formula; space group; case; functional; result
RuIr3; I4/mmm; point defect Pd_Ru, substituted fraction x = 1/8; AM05; near-Fermi-level density of states (DOS, window half-width ≈ 0.4 eV) 0.915 states/eV per atom
Ba3InAlSi2; Imm2; -; r2SCAN; resistivity × MFP, worst axis 423 ×10⁻¹⁶ Ω m²